Calculated properties

zirconium nickel nitride (Zr$_{6}$Ni$_{2}$N) (C2/m, no. 12) was studied in DFT (PBEsol), where its modulus of rigidity (G) equals 54 GPa and its Young's modulus equals 142 GPa.
GaY$_{2}$SbO$_{7}$ (Imma, no. 74) was studied in DFT (r2SCAN), where its magnitude of e²qQ/h at the Sb site equals 180 MHz and its frequency of the uppermost Sb NQR line equals 53.1 MHz.
barium cerium telluride (Ba$_{3}$CeTe$_{7}$) (Imm2, no. 44) was studied in r²SCAN+rVV10, where its bulk elastic modulus equals 33 GPa.
TbOCl (P4/nmm) (at 300 K) was studied in DFT (r2SCAN), where its upper cut-off frequency enclosing 50% of the integrated spectral thermal conductivity κ(ω) equals 83 cm-1 and its upper cut-off frequency enclosing 90% of the integrated spectral thermal conductivity κ(ω) equals 427 cm-1.
In experiments on B4C (R-3m), a = 5.61, c = 12.14 Å (hR15). Within DFT (r2SCAN), rhombohedral B$_{4}$C is found to have a unit cell dimension a of 5.634 angstrom and a cell length c of 12.077 angstrom.
titanium tungsten oxide (TiW$_{2}$O$_{7}$) (Imm2, no. 44) was studied in r²SCAN+U+rVV10, where its maximum on-site magnetic moment equals 0.64 Bohr magnetons, its magnetic polarization J equals 0.17 T, its absolute value of the spin polarization at E$_{F}$ equals 74 % and its FM stabilisation energy against the most favourable competing order equals 9 meV per magnetic atom.
Within hybrid DFT (HSE06), a missing gallium atom in Ga$_{4}$HgP$_{4}$Se (R3m, no. 160) (Wyckoff position 3a (0, 0, 0.59)) is found to have a (0/-) level relative to the valence band maximum of 0.41 eV and a (0/-) level's depth below the conduction band minimum of 1.22 eV.
Within r²SCAN+rVV10, BaSb2F8 (C2/m) is found to have a formation energy per atom of -2.98 eV/atom.
Within r²SCAN+rVV10, TiSnO4 (Cmmm) is found to have a bulk elastic modulus of 226 GPa.
Within DFT (r2SCAN), Pd9Ga2Sb (P4/mmm) is found to have a perceptual lightness L* of 84, a CIE a* of -1, a b* value of 1 and a CIELAB chroma of 2.
cesium gadolinium yttrium sulfide (Cs$_{2}$GdYS$_{4}$) (P$\bar{3}$m1, no. 164) was studied in r²SCAN+rVV10, where its E_above_hull equals 0.0 meV/atom, its E$_{coh}$ per atom equals 4.97 eV/atom and its density equals 4.60 g/cc.
cobalt aluminum tin silicide (Co$_{2}$Al$_{2}$SnSi) (Imma, no. 74) was studied in hybrid DFT (HSE06), where its formation energy per atom equals -0.23 eV/atom.
Within rev-vdW-DF2, cesium potassium bromide (CsK$_{2}$Br$_{3}$) (I4/mmm, no. 139) is found to have a calculated minimum direct band gap of 4.043 eV.
Within r²SCAN+rVV10 and r²SCAN, lead telluride (PbTe$_{2}$) (Pnnm, no. 58) is found to have a frequency of the strongest IR mode of 70 cm-1, an integrated molar absorption coefficient of the strongest IR band of 148 km/mol, a summed IR intensity ΣI_IR of 508 km/mol and a max. polar LO freq. of 106 cm-1.
T2 phase W$_{5}$SiB$_{2}$ was studied in DFT (r2SCAN), where its average interband contribution to Im(ε) in the 800–2500 nm range equals 63.
Within r²SCAN+SOC, hole transport in ZrCuSiAs-type ZnLaAsO (P4/nmm, no. 129) (remark: The undoped crystal's own electrons and holes change the coefficient by 10 μV/K or more up to 10¹⁸ per cm³ at 900 K, and the second set's often at heavier doping and lower temperature too. Those values hang on the gap, and on giving electrons and holes the same relaxation time. r2SCAN usually makes a gap too narrow. HSE06 gives these bands a gap of 1.21 eV) is found to have a maximum power factor per unit relaxation time (PF/τ) at 300 K of 9.1 ×10¹⁰ W/(m K² s), a maximum power factor per unit relaxation time (PF/τ) at 600 K of 27 ×10¹⁰ W/(m K² s) and a maximum power factor per unit relaxation time (PF/τ) at 900 K of 46 ×10¹⁰ W/(m K² s).
Within mBEEF, Al$_{2}$Ag$_{2}$Se$_{2}$TeS (P1, no. 1) (remark: doubtful) is found to have a direction-averaged hole mass m$_{h}$ (harmonic mean) of 0.550 m₀.
sodium vanadium chloride (NaVCl$_{4}$) (C2/c, no. 15) was studied in r²SCAN+U+rVV10, where its elastic constant C$_{46}$ equals -9.3 GPa.
Within r²SCAN+rVV10, gold fluoride (AuF) (Pnma, no. 62) (absolute temperature 300 K) is found to have a lattice thermal conductivity (κ$_{l}$) along [100] of 2.5 W/(m K), a κ$_{L}$ along b of 24 W/(m K) and a LTC along the c-axis of 2.2 W/(m K).
Within DFT (r2SCAN), CoPt7 (Fm-3m) is found to have an imaginary part of the dielectric constant due to interband transitions at 0.5 eV of 71, an imaginary part of the dielectric constant due to interband transitions at 0.75 eV of 62, an imaginary part of the dielectric constant due to interband transitions at 1 eV of 57, an imaginary part of the dielectric constant due to interband transitions at 1.25 eV of 43, an imaginary part of the dielectric constant due to interband transitions at 1.5 eV of 31 and an imaginary part of the dielectric constant due to interband transitions at 2 eV of 21.
Within DFT (PBEsol), strontium calcium antimonide (SrCaSb) (I4/mmm, no. 139) (external pressure of 8 GPa) is found to have a calculated bandgap energy of 0.00 eV.
Within DFT (r2SCAN), Ho3Ni6Si2 (Im-3m) is found to have an elastic constant C$_{11}$ of 213 GPa, an elastic constant C$_{12}$ of 93.2 GPa and an elastic constant C$_{44}$ of 90.8 GPa.
Ca$_{2}$AgGa$_{4}$Al$_{3}$ intermetallic (P$\bar{4}$m2, no. 115) was studied in DFT (r2SCAN), where its average volume per atom equals 20.1 A^3/atom.
Within r²SCAN+rVV10, a self-localized electron in C$_{2}$H$_{4}$K$_{2}$N$_{2}$O$_{5}$ (P2$_{1}$/c, no. 14) is found to have a stabilisation energy of the self-trapped state of 1.20 eV, an energy level below the conduction band minimum of 2.77 eV and a strain energy of the distorted lattice of 1.57 eV.